Calculated properties

1. tetragonal LiAg2VS4 (space group I-42m, No. 121): HSE calculated smallest direct gap 1.55 eV, calculated electronic band gap Eg with SOC included 1.14 eV
2. hexagonal Nb4InAlC2 (space group P-6m2, No. 187): r²SCAN real part of the relative permittivity at 633 nm 8.1, imaginary part of the dielectric function at 633 nm 14
3. Ni0.5Mg0.5WO4 (space group P2/c, No. 13), configurationally random alloy: r²SCAN+U mixing energy per atom (ΔE_mix) 0.6 meV per atom, regular-solution interaction parameter 0.015 eV per shared site, total spin moment per atom 0.00 μ_B/atom, volumetric mass density 7.40 g/cc, excess volume over the linear Vegard interpolation between end members 0.0 %
4. bixbyite gallium(III) oxide, without spin polarization: r²SCAN volumetric mass density 6.26 g/cc, atomisation energy per atom 4.89 eV per atom; vs experimental value: Ga2O3 (C2/m): cohesive energy 4.94 eV per atom (heats of formation); Ga2O3 (hexagonal): density 6440 kg/m³
5. YMoMnSi2 (space group I-4m2): r²SCAN second-order elastic constant C11 146 GPa, second-order elastic constant C12 145 GPa, second-order elastic constant C13 81.4 GPa, second-order elastic constant C33 246 GPa, second-order elastic constant C44 86.4 GPa, second-order elastic constant C66 105 GPa
6. Ti2VCN2 (space group I4/mmm): optB88-vdW V/N 9.4 Å3/atom
7. Zr-ended ZrB2(0001)–Ru(0001) interface: r²SCAN+rVV10 work of separation (WoS) 5.33 J/m2, min(W_sep, 2γ_metal) 5.33 J/m2, contact angle θ 50 deg, film–substrate separation 2.43 Å
8. CsCl-type LiAg (space group Pm-3m), holes: HSE06+SOC Seebeck coefficient at 600 K and a carrier concentration of 1e+18 cm⁻³ -5 μV/K, Seebeck coefficient at 600 K and a carrier concentration of 1e+19 cm⁻³ -5 μV/K, Seebeck coefficient at 600 K and a carrier concentration of 1e+20 cm⁻³ -5 μV/K, Seebeck coefficient at 600 K and a carrier concentration of 1e+21 cm⁻³ -5 μV/K